Simulation summary

r2SCAN+rVV10 shifted to the HSE06 gap run on CuCaCsBr₄ [#11] finished: threshold energy for direct absorption of 1 per micrometer = 4.46 eV, computed onset energy in excess of the band gap E_g = 0.34 eV, threshold energy for direct absorption of 10 per micrometer = 5.29 eV, optical absorption coefficient for vertical transitions at a wavelength of 589 nm = 0.00 per μm, ideal solar cell efficiency for a 0.5 μm thick absorber with direct absorption only = 0.0 %
r2SCAN+U shifted to the HSE06 gap run on Pb₂VO₉P₂ [#14] finished: threshold energy for direct absorption of 1 per micrometer = 4.01 eV, computed onset energy in excess of the band gap E_g = 0.11 eV, threshold energy for direct absorption of 10 per micrometer = 6.01 eV, optical absorption coefficient for vertical transitions at a wavelength of 589 nm = 0.00 per μm, ideal solar cell efficiency for a 0.5 μm thick absorber with direct absorption only = 0.0 %
r2SCAN shifted to the HSE06 gap run on Al₁₀Si₂O₁₉ [#6] finished: threshold energy for direct absorption of 1 per micrometer = 6.72 eV, computed onset energy in excess of the band gap E_g = 0.93 eV, threshold energy for direct absorption of 10 per micrometer = 7.95 eV, optical absorption coefficient for vertical transitions at a wavelength of 589 nm = 0.00 per μm, ideal solar cell efficiency for a 0.5 μm thick absorber with direct absorption only = 0.0 %
r2SCAN shifted to the HSE06 gap run on Mg₃CaSi₃O₁₀ [#2] finished: threshold energy for direct absorption of 1 per micrometer = 5.78 eV, computed onset energy in excess of the band gap E_g = 0.40 eV, threshold energy for direct absorption of 10 per micrometer = 7.91 eV, optical absorption coefficient for vertical transitions at a wavelength of 589 nm = 0.00 per μm, ideal solar cell efficiency for a 0.5 μm thick absorber with direct absorption only = 0.0 %
r2SCAN+rVV10 shifted to the HSE06 gap run on KAlS2 [C2/c] finished: threshold energy for direct absorption of 1 per micrometer = 5.02 eV, computed onset energy in excess of the band gap E_g = 0.43 eV, threshold energy for direct absorption of 10 per micrometer = 5.49 eV, optical absorption coefficient for vertical transitions at a wavelength of 589 nm = 0.00 per μm, ideal solar cell efficiency for a 0.5 μm thick absorber with direct absorption only = 0.0 %
r2SCAN+U shifted to the HSE06 gap run on KNaMnSi4O10 [P-1] finished: threshold energy for direct absorption of 1 per micrometer = 5.65 eV, computed onset energy in excess of the band gap E_g = 1.47 eV, threshold energy for direct absorption of 10 per micrometer = 7.77 eV, optical absorption coefficient for vertical transitions at a wavelength of 589 nm = 0.00 per μm, ideal solar cell efficiency for a 0.5 μm thick absorber with direct absorption only = 0.0 %
r2SCAN shifted to the HSE06 gap run on PdNaF₃ [#11] finished: threshold energy for direct absorption of 1 per micrometer = 3.16 eV, computed onset energy in excess of the band gap E_g = 0.33 eV, threshold energy for direct absorption of 10 per micrometer = 3.22 eV, optical absorption coefficient for vertical transitions at a wavelength of 589 nm = 0.00 per μm, ideal solar cell efficiency for a 0.5 μm thick absorber with direct absorption only = 2.7 %
r2SCAN+rVV10 shifted to the HSE06 gap run on CsScS2 [R-3m] finished: threshold energy for direct absorption of 1 per micrometer = 3.45 eV, computed onset energy in excess of the band gap E_g = 0.87 eV, threshold energy for direct absorption of 10 per micrometer = 3.62 eV, optical absorption coefficient for vertical transitions at a wavelength of 589 nm = 0.00 per μm, ideal solar cell efficiency for a 0.5 μm thick absorber with direct absorption only = 1.0 %
r2SCAN+rVV10 shifted to the HSE06 gap run on C₂₆H₃₀Cl₂F₂N₄O₂Pd [#2] finished: threshold energy for direct absorption of 1 per micrometer = 3.94 eV, computed onset energy in excess of the band gap E_g = 0.04 eV, threshold energy for direct absorption of 10 per micrometer = 4.47 eV, optical absorption coefficient for vertical transitions at a wavelength of 589 nm = 0.00 per μm, ideal solar cell efficiency for a 0.5 μm thick absorber with direct absorption only = 0.1 %
r2SCAN+rVV10 shifted to the HSE06 gap run on AcCeTl₂S₄ [#10] finished: threshold energy for direct absorption of 1 per micrometer = 2.99 eV, computed onset energy in excess of the band gap E_g = 0.39 eV, threshold energy for direct absorption of 10 per micrometer = 5.09 eV, optical absorption coefficient for vertical transitions at a wavelength of 589 nm = 0.00 per μm, ideal solar cell efficiency for a 0.5 μm thick absorber with direct absorption only = 2.8 %
r2SCAN shifted to the HSE06 gap run on lanthanum borate [#63] finished: threshold energy for direct absorption of 1 per micrometer = 6.76 eV, computed onset energy in excess of the band gap E_g = 0.31 eV, threshold energy for direct absorption of 10 per micrometer = 6.98 eV, optical absorption coefficient for vertical transitions at a wavelength of 589 nm = 0.00 per μm, ideal solar cell efficiency for a 0.5 μm thick absorber with direct absorption only = 0.0 %
r2SCAN shifted to the HSE06 gap run on Al₂SrAs₂O₇ [#155] finished: threshold energy for direct absorption of 1 per micrometer = 5.71 eV, computed onset energy in excess of the band gap E_g = 0.09 eV, threshold energy for direct absorption of 10 per micrometer = 5.71 eV, optical absorption coefficient for vertical transitions at a wavelength of 589 nm = 0.00 per μm, ideal solar cell efficiency for a 0.5 μm thick absorber with direct absorption only = 0.0 %
r2SCAN shifted to the HSE06 gap run on SrHfB₂O₆ [#148] finished: threshold energy for direct absorption of 1 per micrometer = 7.20 eV, computed onset energy in excess of the band gap E_g = 0.11 eV, threshold energy for direct absorption of 10 per micrometer = 7.58 eV, optical absorption coefficient for vertical transitions at a wavelength of 589 nm = 0.00 per μm, ideal solar cell efficiency for a 0.5 μm thick absorber with direct absorption only = 0.0 %
r2SCAN shifted to the HSE06 gap run on MoBa₃O₆ [#12] finished: threshold energy for direct absorption of 1 per micrometer = 3.88 eV, computed onset energy in excess of the band gap E_g = 0.57 eV, threshold energy for direct absorption of 10 per micrometer = 4.21 eV, optical absorption coefficient for vertical transitions at a wavelength of 589 nm = 0.00 per μm, ideal solar cell efficiency for a 0.5 μm thick absorber with direct absorption only = 0.2 %
r2SCAN+U+rVV10 shifted to the HSE06 gap run on Fe₂TlNaCl₈ [#12] finished: threshold energy for direct absorption of 1 per micrometer = 3.38 eV, computed onset energy in excess of the band gap E_g = 0.05 eV, threshold energy for direct absorption of 10 per micrometer = 3.53 eV, optical absorption coefficient for vertical transitions at a wavelength of 589 nm = 0.00 per μm, ideal solar cell efficiency for a 0.5 μm thick absorber with direct absorption only = 1.7 %
r2SCAN shifted to the HSE06 gap run on TlScC₂O₆ [#15] finished: threshold energy for direct absorption of 1 per micrometer = 5.65 eV, computed onset energy in excess of the band gap E_g = 0.33 eV, threshold energy for direct absorption of 10 per micrometer = 6.05 eV, optical absorption coefficient for vertical transitions at a wavelength of 589 nm = 0.00 per μm, ideal solar cell efficiency for a 0.5 μm thick absorber with direct absorption only = 0.0 %
r2SCAN shifted to the HSE06 gap run on CF-type monocalcium aluminate finished: threshold energy for direct absorption of 1 per micrometer = 7.25 eV, computed onset energy in excess of the band gap E_g = 0.50 eV, threshold energy for direct absorption of 10 per micrometer = 8.25 eV, optical absorption coefficient for vertical transitions at a wavelength of 589 nm = 0.00 per μm, ideal solar cell efficiency for a 0.5 μm thick absorber with direct absorption only = 0.0 %
r2SCAN+U shifted to the HSE06 gap run on CaFeP2O7 [P-1] finished: threshold energy for direct absorption of 1 per micrometer = 4.54 eV, computed onset energy in excess of the band gap E_g = 0.25 eV, threshold energy for direct absorption of 10 per micrometer = 6.86 eV, optical absorption coefficient for vertical transitions at a wavelength of 589 nm = 0.00 per μm, ideal solar cell efficiency for a 0.5 μm thick absorber with direct absorption only = 0.0 %
r2SCAN shifted to the HSE06 gap run on Cu3(PO4)2 [P-1] finished: threshold energy for direct absorption of 1 per micrometer = 3.82 eV, computed onset energy in excess of the band gap E_g = 0.07 eV, threshold energy for direct absorption of 10 per micrometer = 4.14 eV, optical absorption coefficient for vertical transitions at a wavelength of 589 nm = 0.00 per μm, ideal solar cell efficiency for a 0.5 μm thick absorber with direct absorption only = 0.2 %
r2SCAN shifted to the HSE06 gap run on Ag2W2O7 [P-1] finished: threshold energy for direct absorption of 1 per micrometer = 3.13 eV, computed onset energy in excess of the band gap E_g = 0.27 eV, threshold energy for direct absorption of 10 per micrometer = 3.65 eV, optical absorption coefficient for vertical transitions at a wavelength of 589 nm = 0.00 per μm, ideal solar cell efficiency for a 0.5 μm thick absorber with direct absorption only = 3.2 %
r2SCAN+rVV10 shifted to the HSE06 gap run on ZrBa₂Se₄ [#11] finished: threshold energy for direct absorption of 1 per micrometer = 2.97 eV, computed onset energy in excess of the band gap E_g = 0.21 eV, threshold energy for direct absorption of 10 per micrometer = 3.44 eV, optical absorption coefficient for vertical transitions at a wavelength of 589 nm = 0.00 per μm, ideal solar cell efficiency for a 0.5 μm thick absorber with direct absorption only = 4.7 %